1. tetragonal NbWNi₁₄ [P4/mmm]: r²SCAN density of states at the Fermi energy 0.94 per eV per atom
2. BaAu2Bi2 [I4/mmm]: r2SCAN+rVV10 density of states at the Fermi energy 0.49 per eV per atom
3. tetragonal Ca₂Ni₃PtSn₄ [P4̄m2]: r²SCAN density of states at the Fermi energy 0.49 per eV per atom
4. tetragonal PtAuSn₄ [P4/mmm]: r²SCAN density of states at the Fermi energy 0.39 per eV per atom
5. monoclinic K₃Sc₂PaTe₆ [C2/m]: r2SCAN+rVV10 density of states at the Fermi energy 0.55 per eV per atom
6. tetragonal YbCr₂Si₂ [I4/mmm]: r²SCAN density of states at the Fermi energy 0.98 per eV per atom
7. LaGaAl2 [Cmcm]: r²SCAN density of states at the Fermi energy 0.30 per eV per atom
8. cubic Li₂Pd₃B [P4₃32]: r²SCAN density of states at the Fermi energy 0.36 per eV per atom
9. trigonal PtCuAg [P3m1]: r²SCAN density of states at the Fermi energy 0.35 per eV per atom
10. tetragonal Sc₅Co₂Te [I4/mcm]: r²SCAN density of states at the Fermi energy 0.67 per eV per atom
11. hexagonal Sr₃FeN₃ [P6₃/m]: r²SCAN density of states at the Fermi energy 0.029 per eV per atom
12. FeRhGa2 [P4/mmm]: r²SCAN density of states at the Fermi energy 0.18 per eV per atom
13. tetragonal TiNbPdAl [P4mm]: r²SCAN density of states at the Fermi energy 0.40 per eV per atom
14. Hf2MoCr3 [R-3m]: r²SCAN density of states at the Fermi energy 0.56 per eV per atom
15. Ca3Ag6In5 [Immm]: r²SCAN density of states at the Fermi energy 0.41 per eV per atom
16. orthorhombic LaAg₂Ga [Amm2]: r²SCAN density of states at the Fermi energy 0.51 per eV per atom
17. Mn3Rh4Ga [I4/mmm]: r²SCAN density of states at the Fermi energy 0.63 per eV per atom
18. rhombohedral SrMg₂Ag₉ [R3̄m]: r²SCAN density of states at the Fermi energy 0.25 per eV per atom
19. monoclinic PdAg₅Au₆ [C2/m]: r²SCAN density of states at the Fermi energy 0.26 per eV per atom
20. monoclinic YAu₈In₂ [C2/m]: r²SCAN density of states at the Fermi energy 0.29 per eV per atom
21. tetragonal RuPt₃ [P4/mmm]: r²SCAN density of states at the Fermi energy 1.19 per eV per atom
22. monoclinic PdZr₂Te₄ [C2/m]: r2SCAN+rVV10 density of states at the Fermi energy 0.27 per eV per atom
23. monoclinic Sr₂Ru₂BP₂ [C2/m]: r²SCAN density of states at the Fermi energy 0.33 per eV per atom
24. monoclinic ZrCu₂Al₄ [P2₁/m]: r²SCAN density of states at the Fermi energy 0.16 per eV per atom
25. tetragonal Ba₂SrCaAu [P4/mmm]: r²SCAN density of states at the Fermi energy 0.76 per eV per atom
26. Ba7In13 [P-3m1]: r²SCAN density of states at the Fermi energy 0.48 per eV per atom
27. monoclinic MnSnSe₃ [P2₁/m]: r2SCAN+rVV10 density of states at the Fermi energy 0.35 per eV per atom
28. hexagonal ScGa₃ [P6₃/mmc]: r²SCAN density of states at the Fermi energy 0.31 per eV per atom
29. orthorhombic Sr₂Ni₅Ge₄ [Fmmm]: r²SCAN density of states at the Fermi energy 0.68 per eV per atom
30. monoclinic Ba₄As [Cm]: r2SCAN+rVV10 density of states at the Fermi energy 0.41 per eV per atom
31. tetragonal La₂Te [I4/mmm]: r2SCAN+rVV10 density of states at the Fermi energy 0.88 per eV per atom
32. rhombohedral Y₂Fe₃Co [R3̄m]: r²SCAN density of states at the Fermi energy 0.29 per eV per atom